monoclinic Ni5Pd2Pt5 in C2/m, No. 12 by r²SCAN -> energy above hull (E_hull) 50 meV/atom, atomisation energy per atom 5.05 eV/atom, DOS(E_F) 1.05 per eV per atom, bare Sommerfeld coefficient 29.6 mJ/(mol K²), ρ_calc 15.19 g/cc, ΔE_f with SOC -0.058 eV/atom
monoclinic Rh2Zn in Cm, No. 8 by r²SCAN -> energy above hull (E_hull) 78 meV/atom, atomisation energy per atom 4.33 eV/atom, DOS(E_F) 0.86 per eV per atom, bare Sommerfeld coefficient 6.06 mJ/(mol K²), ρ_calc 11.01 g/cc